DFT results

DFT-r2SCAN run on cubic VTl3O4 [P213] finished: unit cell volume = 618.6 Å³, number of formula units Z = 4, volume per atom = 19.33 Å³
DFT-r2SCAN run on orthorhombic PbZrSr2O6 [Amm2] finished: unit cell volume (Z = 2) = 295.0 Å³
CHGNet 0.3.0 (machine-learned potential) run on orthorhombic Ni3Co3Fe2 [Pmmm] finished: unit cell volume = 87.69 Å³, number of formula units Z = 1
DFT-r2SCAN run on Lu2Fe2O3Se2 [I4/mmm] (remark: doubtful) finished: unit cell volume = 279.7 Å³, number of formula units Z = 2
DFT-PBEsol run on monoclinic Al2B2N3Sb [Cm] finished: unit cell volume = 217.2 Å³, number of formula units Z = 2
PET-OMAD-S (machine-learned potential) run on rhombohedral NbHfCSi [R3m] finished: unit cell volume (hexagonal axes, Z = 3) = 174.2 Å³
rev-vdW-DF2 run on monoclinic W4S3Se4Te [Cm] finished: unit cell volume = 487.6 Å³, number of formula units Z = 2
SevenNet-l3i5 (machine-learned potential) run on hexagonal AgY6Mg [P-6m2] finished: unit cell volume (Z = 1) = 233.3 Å³, volume per atom = 29.17 Å³
MACE-MPA-0 (machine-learned potential) run on monoclinic NbTaLiKO6 [C2] finished: unit cell volume = 292.1 Å³, number of formula units Z = 2, volume per atom = 14.61 Å³
DFT-HSE06 run on orthorhombic CdBaCs2As2 [Pccm] finished: unit cell volume (Z = 2) = 460.9 Å³
DFT-PBEsol run on tetragonal MnCoErSi2 [I-4m2] (remark: not the ground state) finished: unit cell volume = 146.1 Å³, number of atoms in the cell = 10, volume per atom = 14.61 Å³
HISS run on monoclinic Ga2Al3Sb2As3 [Cm] finished: unit cell volume (20 atoms) = 497.1 Å³
DFT-r2SCAN run on tetragonal SnMgY [I4/mmm] finished: unit cell volume = 307.0 Å³, number of formula units Z = 4
MACE-MPA-0 (machine-learned potential) run on trigonal Al2Ga2PAs3 [P3m1] finished: unit cell volume (8 atoms) = 182.9 Å³
DFT-PBEsol run on monoclinic BaAs2P [C2/m] finished: unit cell volume = 413.7 Å³, number of atoms in the cell = 16
DFT-PBE run on tetragonal Ti2SnCaO6 [P4/mmm] finished: unit cell volume = 120.0 Å³, number of formula units Z = 1
DFT-r2SCAN run on monoclinic Cd3PClI2 [Pm] finished: unit cell volume (7 atoms) = 244.9 Å³
r2SCAN+U run on triclinic VPO5H [P-1] finished: unit cell volume (16 atoms) = 169.1 Å³, volume per atom = 10.57 Å³
DFT (LDA) run on monoclinic At2Br [C2] finished: unit cell volume (Z = 4) = 473.2 Å³
PET-OMat-S (machine-learned potential) run on orthorhombic In2Rh4Nb3Ta [Amm2] finished: unit cell volume = 345.0 Å³, number of formula units Z = 2, volume per atom = 17.25 Å³
r2SCAN+rVV10 run on Ag2GeSe2S [Cmc21] finished: unit cell volume = 573.4 Å³, number of atoms in the cell = 24
DFT-r2SCAN run on monoclinic Pt4Ca4Si3 [C2/c] finished: unit cell volume = 869.9 Å³, number of atoms in the cell = 44
DFT-r2SCAN run on rhombohedral AlHTe [R-3] finished: unit cell volume (hexagonal axes) = 1372 Å³, number of formula units Z = 18
MACE-MPA-0 (machine-learned potential) run on monoclinic CrTi2N3 [C2/m] finished: unit cell volume = 218.1 Å³, number of formula units Z = 4, volume per atom = 9.088 Å³
DFT-r2SCAN run on AgCu2Sb [F-43m] finished: unit cell volume = 265.6 Å³, number of atoms in the cell = 16
r2SCANh run on triclinic Bi17Sc6O36B [P1] finished: unit cell volume = 953.4 Å³, number of formula units Z = 1, volume per atom = 15.89 Å³
DFT-HSE06 run on triclinic MgAs4O8 [P-1] (remark: doubtful: a label or description may not fit the structure that was computed) finished: unit cell volume = 199.6 Å³, number of atoms in the cell = 13
DFT (LDA) run on Cs2MgCdAg2S4 [C222] finished: unit cell volume = 506.7 Å³, number of formula units Z = 2, volume per atom = 25.33 Å³
GFN1-xTB (tight binding) run on B1 InN finished: unit cell volume = 114.8 Å³, number of atoms in the cell = 8
SevenNet-l3i5 (machine-learned potential) run on HfSe [P63/mmc] finished: unit cell volume (Z = 2) = 77.35 Å³
DFT-r2SCAN run on θ-Al2O3 [C2/m] finished: unit cell volume = 187.0 Å³, number of atoms in the cell = 20
DFT-PBE run on 6H-SiC finished: unit cell volume = 126.0 Å³, number of atoms in the cell = 12